Crystal & Symmetry & Functional & Result \\
\hline
La$_2$Cu$_2$O$_5$ & C2/m, no. 12 & r2SCAN & electron effective mass 6.10 m₀ \\
Na$_4$Y$_3$NpS$_8$ & R$\bar{3}$m, no. 166 & r2SCAN & saturation magnetic polarisation J$_s$ 0.13 T \\